| formula | symmetry | functional | result |
|---|---|---|---|
| Ca3MgAl | Cmcm | DFT (r2SCAN) | energy above hull (E_hull) 44 meV per atom; crystal binding energy relative to isolated atoms 2.44 eV per atom; D(EF) 0.66 per eV per atom; unenhanced Sommerfeld coefficient γ 7.75 mJ/(mol K²); density ρ 1.85 g cm⁻³ |
| Sr3Pd2Sn3 | C2/m | DFT (r2SCAN) | energy above hull (E_hull) 65 meV per atom; crystal binding energy relative to isolated atoms 3.66 eV per atom; D(EF) 0.51 per eV per atom; unenhanced Sommerfeld coefficient γ 9.60 mJ/(mol K²); density ρ 6.11 g cm⁻³; formation energy per atom including spin-orbit coupling -0.739 eV per atom |
| TaVMoRu | P4mm | DFT (r2SCAN) | energy above hull (E_hull) 50 meV per atom; crystal binding energy relative to isolated atoms 6.45 eV per atom; D(EF) 0.34 per eV per atom; unenhanced Sommerfeld coefficient γ 3.16 mJ/(mol K²); density ρ 11.83 g cm⁻³; formation energy per atom including spin-orbit coupling -0.317 eV per atom |
| Ca2Pd3Ga9 | C2/c | DFT (r2SCAN) | energy above hull (E_hull) 0.0 meV per atom; crystal binding energy relative to isolated atoms 3.58 eV per atom; D(EF) 0.15 per eV per atom; unenhanced Sommerfeld coefficient γ 5.0 mJ/(mol K²); density ρ 7.10 g cm⁻³ |